First-principles data

Within PBEsol, GaN₅Sc₂Y₂ (space group Immm, No. 71) (constrained to the Y₂Sc₂InN₅ lattice) is found to have a theoretical E_g (direct) of 0.659 eV.
Within r2SCAN+rVV10, PS (space group P2₁/c, No. 14) is found to have an effective mass of electrons along the crystallographic b axis of 0.66 m_e, a conduction-band effective mass at 2° from the normal to the (001) plane of 1.3 m_e and an effective mass m_n* for electrons 2° away from the a axis of 4.3 m_e.
Within r2SCAN+rVV10, AcK₃Np₂S₆ (space group C2/m, No. 12) is found to have a shortest Np–S distance of 2.84 angstrom, a shortest Ac–S distance of 2.97 angstrom and a shortest K–S distance of 3.15 angstrom.
Within r²SCAN, MoNi₂Ru₃ (space group Amm2, No. 38) (uniaxial strain ∥ [100]: -1%) is found to have an a-axis lattice constant of 4.200 angstrom, a b of 2.687 angstrom, a cell length c of 13.70 angstrom, a density ρ of 11.09 g/cm^3, a mean nearest-neighbour distance of 2.585 angstrom and a smallest first-neighbour distance of molybdenum of 2.564 angstrom.
AuS₂Sb (space group C2/c, No. 15) was studied in r2SCAN+rVV10, where its incompressibility equals 18 GPa.
Within r²SCAN, AsGaNa (space group C2/m, No. 12) (at p = 3 GPa) is found to have a minimum optical phonon frequency ω_min at the Γ point (imaginary modes negative) of 85.05 cm⁻¹.
Within HSE06, Ba2LaWO6 (space group C2/m) is found to have a theoretical min. direct gap of 1.13 eV.
In₂₇.₁W₆.₆Zn₂.₉O₆₃.₄ glass was studied in r2SCAN+rVV10 (remark: a learned potential made the glass; this method failed its lab check; its conductivities tend to be low), where its AF thermal conductivity at 600 K equals 0.803 W m-1 K-1.
Within HSE06, Co replacing Al (Co_Al) in Al₂HfO₅ glass (remark: this method missed its lab check; a learned potential made the glass; only 2 of 6 sites gave a value) is found to have a trap level σ over sites (vertical transition -1 → -2, energies from E_v) of 0.58 eV.
An atomically thin sheet of AsP (space group P3m1, No. 156) (N = 2 layers) was studied in rVV10, where its cleavage energy equals 0.41 J/m^2.
Ca₂MoO₆Ta (space group P2₁/m, No. 11) was studied in r2SCAN+U shifted to the HSE06 gap, where its theoretical absorption onset energy minus bandgap equals 0.18 eV, its photon energy hν at the 10 per micron onset of direct absorption equals 2.68 eV, its α_dir(589 nm) equals 0.00 per μm and its η_max of an ideal 0.5 μm thick solar cell (direct transitions only) equals 11.0 %.
Rb3OsO4(OH)2 (space group P21/m) was studied in r2SCAN shifted to the HSE06 gap, where its refractive index extrapolated to infinite wavelength equals 1.85, its ε_inf equals 3.42, its refractive index n (λ = 589 nm) equals 2.00, its double refraction at long wavelengths equals 0.136, its Δn(589 nm) equals 0.244 and its photon energy hν at the 1 per micron onset of direct absorption equals 2.14 eV.